Task: estimate the r2SCAN result for HfGaAl (space group P-6m2).
Answer: cell volume 51.41 Å³ and number of formula units Z 1

Q: What does PET-MAD-S 1.6 (machine-learned potential) give for KGaF3 (space group P-1)?
A: The unit cell volume is 173.2 Å³ and the number of formula units Z is 2.